compound; space group; theory; result
PbSnO3; Cmcm; N12; "cell volume V (20 atoms) 279.4 Å³; volume per atom 13.97 Å³"
Ag2GeTe2S; Cmc21; r2SCAN; unit cell volume (Z = 4) 671.0 Å³
MgS; F-43m; SevenNet-0+D3(BJ) (machine-learned potential); "unit cell volume 177.8 Å³; number of formula units Z 4"
CaIn2S4; P-3m1; r2SCAN+rVV10; "cell volume V 178.6 Å³; number of formula units Z 1"